DFT results

Task: estimate the r2SCAN with HSE06 band edges result for a Br-for-Se substitution (BrSe) in spinel magnesium scandium selenide (in the growth environment that most promotes this defect).
Answer: formation energy with Fermi level in mid gap -0.27 eV

Task: estimate the rVV10 result for triclinic C9H7P3 in P-1, triclinic (at the lattice parameters of C9H7As3).
Answer: mean distance to the nearest neighbour 1.245 Å and mean distance from the P site to its first shell of neighbours 1.720 Å

Q: What does r2SCAN+SOC give for trigonal CsGeI6Sb in P312, trigonal (remark: doubtful)?
A: The hole mass (harmonic mean over directions) is 3.768 m_e.

Q: What does DFT-r2SCAN give for trigonal CHf2N4 in P-3m1, trigonal?
A: The rms displacement along one axis at 298 K (Hf) is 0.066 Å, the rms displacement along one axis at 298 K (C) is 0.089 Å and the rms displacement along one axis at 298 K (N) is 0.093 Å.